First-principles data

* orthorhombic Sc4O4Se3 (#38): Boltzmann transport at a constant relaxation time (r²SCAN's bands fitted to HSE06's, with spin-orbit coupling) maximum n-type power factor at 600 K (τ = 10 fs) 54.0 μW/(cm K²), best-axis power factor S²σ at optimal electron doping at 600 K for a relaxation time of 10 fs 156.6 μW/(cm K²), peak thermoelectric power factor (PF) for holes at 600 K with a constant relaxation time of 10 fs 73.1 μW/(cm K²), maximum p-type power factor along the best axis at 600 K (τ = 10 fs) 186.8 μW/(cm K²), inertial (conductivity) effective mass at 10²¹ electrons/cm³ and 600 K 0.26 m_0, thermopower at 600 K for electron doping of 10²¹ cm⁻³ within the constant scattering time approximation -41 μV/K
* triclinic In7GeCAs7S32 (#1): r2SCAN bulk modulus 21 GPa
* monoclinic CaBaLi2SbAs (#12): SCAN+rVV10 (remark: doubtful) conduction-band effective mass 0.42 m_0
* tetragonal PtPdBaAs2 (#139): r2SCAN Pt–As nearest-neighbor distance 2.53 Å, Pd–As nearest-neighbor distance 2.67 Å, Ba–Pd nearest-neighbor distance 3.40 Å
* hexagonal neptunium diboride (#191): r2SCAN G 167 GPa, Young's modulus 372 GPa, Poisson's ratio 0.11, crystallographic density Dx 12.4 g/cc, bulk modulus under hydrostatic loading 157 GPa, universal anisotropy index A^U 0.19; vs experimental value: density = 12.47 g/cm³ (hexagonal, theoretical density from lattice)
* triclinic C16H15N3O5 (#2): r²SCAN + SOC SOC-induced valence-band spin splitting 0.00 meV, coefficient α of the SOC-induced valence-band spin splitting 0.00 eV Å, conduction band spin-splitting energy 0.00 meV, SOC-induced spin-splitting parameter α (conduction band) 0.00 eV Å
* monoclinic La6Sb2TeS3 (#12): r²SCAN+rVV10 ε2 at 0.5 eV excluding the intraband (Drude) term 42, ε2 at 0.75 eV excluding the intraband (Drude) term 32, ε2 at 1 eV excluding the intraband (Drude) term 10, ε2 at 1.25 eV excluding the intraband (Drude) term 4.9, ε2 at 1.5 eV excluding the intraband (Drude) term 3.6, ε2 at 2 eV excluding the intraband (Drude) term 4.5
* tetragonal NiMgO2 (#123): r²SCAN+U calculated direct band gap 3.95 eV